First-principles data

1. strontium hafnium antimonide (SrHfSb) [I4/mmm, No. 139]: LAK (remark: doubtful: it includes the strain energy of another functional's geometry) formation energy -0.56 eV/atom